DFT results

Rb$_{3}$Cd$_{2}$SbO$_{6}$ [C2/m] was studied in r²SCAN, where its energy spacing of the two uppermost valence bands equals 0.01 eV. Within r²SCAN, La$_{7}$Zn$_{3}$ [C2/m] (remark: metallic, and in good metals electrons carry most of the heat) is found to have a Pugh's ratio B/G of 2.26, a longitudinal sound velocity of 2.96 km s⁻¹, a shear wave velocity of 1.56 km s⁻¹, an average speed of sound of 1.75 km s⁻¹, a θ$_{D}$ of 167 K and a κ$_{ph}$,min of 0.35 W/m-K.